Simulation summary

| crystal | space group | case | expt. | method | remark | result |
|---|---|---|---|---|---|---|
| Fm-3m Cu(100) on Fm-3m NbC(100) | - | - | - | r²SCAN+rVV10 | - | work of separation per unit area 2.31 J/m2; shortest interatomic distance across the interface 2.00 Å; V_CPD 1.05 eV |
| triclinic RuTlK2Cl6 | P-1 | - | - | r²SCAN+rVV10 | - | energy separation to the next valence band of the same spin 0.00 eV |
| tetragonal Ga5FeEr | P4/mmm | - | - | PBEsol+DMFT | 4f levels left out | calculated band gap 0.00 eV |
| monoclinic PbTl2HgBr4 | C2/m | - | - | evGW0@r²SCAN | - | calculated lowest direct bandgap 3.615 eV |
| orthorhombic Al2Ag3Zr2 | Cmmm | - | - | r²SCAN | - | ε′(633 nm) -3.7; absorptive part ε2 of the complex permittivity for 633 nm light 23 |
| orthorhombic Ca(N3)2 (calcium azide) | Fddd | - | - | HSE | - | calculated band gap 4.76 eV |
| orthorhombic AlIn2 | Fddd | - | - | HSE | doubtful: it includes the strain energy of another functional's geometry | formation enthalpy 0.08 eV per atom |
| orthorhombic Bi2Sc4AsTe | Cmmm | - | - | r²SCAN+SOC | - | volume 25.0 Å³/atom |
| tetragonal ZnLiAsS4 | I-4 | - | - | r²SCAN | - | mh* (ab plane) 1.3 m_e; mh* along c 1.6 m_e |
| C24H10N2Na2O18Zn4 | C2/m | - | - | r²SCAN+rVV10 | - | ΔE_hull 176 meV atom⁻¹; E_coh 5.40 eV per atom; density 2.37 g/cm3 |
| AgCuHgSnTe4 | I-4 | (101) surface | - | r²SCAN | - | surface energy 0.30 J/m2 |
| trigonal Pb2V3HfC2 | P3m1 | - | - | GGA-PBEsol | - | average DOS within approximately ±0.2 eV of the Fermi level 0.613 states/eV per atom |
| V2OF5 | P1 | at 300 K | - | r²SCAN+U | - | grain-interior phonon thermal conductivity parallel to a at 100 nm grain size 4.7 W/(m·K); κL along b in a single 100 nm grain 4.8 W/(m·K); single-grain lattice thermal conductivity κl (c axis, 100 nm grain) 5.7 W/(m·K) |
| filled skutterudite Fe4CeP12 | - | - | - | r²SCAN+D3 | - | formation enthalpy -0.66 eV per atom |
| hexagonal Zn2Pt3La | P6/mmm | - | - | r²SCAN | - | wavelength of the dip in R(λ) 600 nm; reflectivity at the dip 56 % |
| monoclinic IrPd2Te4 | C2/m | - | - | r²SCAN | - | Bader partial charge averaged over Pd sites -0.11 e; Bader partial charge averaged over Ir sites -0.37 e; Bader partial charge averaged over Te sites 0.15 e |
| orthorhombic MnBa2Te3 | Pnma | - | - | r²SCAN+rVV10 | - | incompressibility 34 GPa |
| ZrNbP | Pnma | (001) surface, ending in Zr over P | - | r²SCAN | - | displacement of surface zirconium atoms away from the middle of the slab -0.20 Å |
| orthorhombic CaSiN2 (calcium silicon nitride) | Pbca | - | optical gap 4.16 eV (orthorhombic, powder, diffuse reflection spectrum) | r²SCANh | - | calculated smallest direct gap 4.75 eV |
| triclinic C12H12BiI3N2 | P-1 | - | - | r²SCAN + spin-orbit coupling | - | VB spin splitting 0.00 meV; linear-in-k valence-band spin-splitting parameter 0.00 eV Å; conduction-band spin splitting 0.00 meV; CB spin-splitting coefficient α 0.00 eV Å |
| trigonal IrFeCu2O4 | P-3m1 | - | - | HSE | - | calculated band gap 1.57 eV |
| monoclinic V2NpTl3S6 | C2/m | - | - | r²SCAN | - | nearest-neighbour V–S distance 2.50 Å; nearest-neighbour Np–S distance 2.69 Å; nearest-neighbour Tl–S distance 3.12 Å |
| triclinic RbAs2F7 | P1 | - | - | r²SCAN | - | Bader partial charge averaged over Rb sites 0.93 e; Bader partial charge averaged over As sites 2.07 e; Bader partial charge averaged over F sites -0.72 e |
| bismuthinite (Bi2S3) | Pnma | - | band gap 1.3 eV (298 K) | r²SCAN+D3(BJ) | - | calculated band gap 1.65 eV |
| orthorhombic VWO4 | Imm2 | - | - | GGA-PBEsol | - | calculated band gap 0.00 eV |
| CsNa2Sb | R3m | - | - | SevenNet-0 (machine-learned potential) | - | incompressibility 11 GPa |
| orthorhombic GaKSb | Pmmn | - | - | r²SCAN+rVV10 | - | ratio of absorption cross-section to particle volume for a small sphere suspended in water at wavelengths of 400 to 700 nm 15 μm²/μm³; ratio of absorption cross-section to particle volume for a small sphere suspended in water at wavelengths of 700 to 1350 nm 8.3 μm²/μm³ |
| orthorhombic Na5KSe3 | Cmcm | - | - | r²SCAN+rVV10 shifted to the HSE06 gap | - | n∞ 1.94; ε_inf 3.75; n(589 nm) 2.04; long-wavelength birefringence 0.008; Δn(589 nm) 0.012; Abbe number Vd 10 |
| trigonal Mn2Tl3LiCl9 | P-3m1 | - | - | r²SCAN+U | - | bulk resistivity times mean free path along the axis where the product is largest 298 ×10⁻¹⁶ Ω m²; transport spin polarization Pt 100 % |
| β-mercuric chromate | - | neutral oxygen vacancy, Wyckoff position 8g (0.24, 0.47, 0.25), O-rich limit | - | r²SCAN | - | formation energy E_f 2.55 eV |
| SnSe | Fmm2 | - | - | r²SCAN+rVV10 | - | reflectance at 450 nm 57 %; reflectance at 550 nm 51 %; reflectance at 633 nm 51 %; reflectance at 650 nm 51 % |
| monoclinic Ga2Pt4Ba3 | C2/m | - | - | r²SCAN | - | Bader partial charge averaged over Ba sites 1.29 e; Bader partial charge averaged over Pt sites -1.14 e; Bader partial charge averaged over Ga sites 0.35 e |